Simulation summary

r2SCAN+rVV10 gives a-AsSbSe (atomic ratio As:Sb:Se = 35:31:34) (remark: a learned potential made the glass; its conductivities tend to be high) a Cahill-Pohl minimum thermal conductivity at room temperature of 0.29 W/m·K, a high-temperature limit of the Cahill-Pohl minimum thermal conductivity of 0.30 W/m·K, a longitudinal speed of sound of 2.42 km/s and a shear-wave velocity V_S of 1.30 km/s. r2SCAN+rVV10 predicts that a-Hf–Si–Y–O (22.1 at.% Hf, 7.5 at.% Si, 4.4 at.% Y and 65.9 at.% O) (remark: a learned potential made the glass) has a Cahill-Pohl minimum thermal conductivity at room temperature of 0.92 W/m·K, a high-temperature limit of the Cahill-Pohl minimum thermal conductivity of 1.0 W/m·K, a longitudinal speed of sound of 4.79 km/s and a shear-wave velocity V_S of 2.60 km/s. r2SCAN+rVV10 predicts that a-In–Zn–W–O (20.7 at.% In, 9.8 at.% Zn, 7.2 at.% W and 62.3 at.% O) (remark: a learned potential made the glass) has a Cahill-Pohl minimum thermal conductivity at room temperature of 0.83 W/m·K, a high-temperature limit of the Cahill-Pohl minimum thermal conductivity of 0.91 W/m·K, a longitudinal speed of sound of 4.56 km/s and a shear-wave velocity V_S of 2.26 km/s. r2SCAN+rVV10 predicts that a-Zn–Sn–Ge–W–O (17.2 at.% Zn, 8.6 at.% Sn, 6.3 at.% Ge, 5.2 at.% W and 62.7 at.% O) (remark: a learned potential made the glass) has a Cahill-Pohl minimum thermal conductivity at room temperature of 0.85 W/m·K, a high-temperature limit of the Cahill-Pohl minimum thermal conductivity of 0.94 W/m·K, a longitudinal speed of sound of 4.62 km/s and a shear-wave velocity V_S of 2.32 km/s.